Simulation summary

Crystal  Symmetry  System  Functional  Remark  Formation energy per atom [eV per atom]  measured
BaFe2Se4  I4/m  -  DFT-r2SCAN  -  -1.0  -
rhombohedral Ba7In10  R-3m  -  DFT-r2SCAN  -  -0.6  -
TaMoRu3Ag3  P-6m2  -  DFT-r2SCAN  -  0.3  -
calcite-type cobalt carbonate  -  -  revPBE+D3  D3 may have made this false  -1.1  formation enthalpy -172.7 kcal/mol (298 K)
rhombohedral B3O3N  R32  -  DFT-r2SCAN  -  -2.1  -
orthorhombic titanium triselenide (TiSe3)  Cmcm  -  MACE-MPA-0 (machine-learned potential)  doubtful: it includes the strain energy of another functional's geometry  -0.8  -
Al0.208In1.792O3  R-3c  random alloy  DFT-r2SCAN  -  -1.9  -
Sr2RhCu2  Immm  -  DFT-r2SCAN  -  -0.1  -